r²SCAN+rVV10 run on film of FeCo(110) on RbLuS2(0001), lattice match 2 finished: minimum distance across the interface d_min = 3.47 Å, dipole potential step across the interface = 3.45 eV
r²SCAN run on Rb3VO(CO3)(O2)2 in Cm finished: largest effective e31 of a substrate-clamped film = 0.26 C/m2, largest piezoelectric energy harvesting (PEH) figure of merit = 1.2 GPa